DFT results

FeScSb₂O₆ (space group P1̄) was studied in r²SCAN+U+rVV10, where its volume of the unit cell (80 atoms) equals 1126 Å³ and its volume per atom equals 14.07 Å³.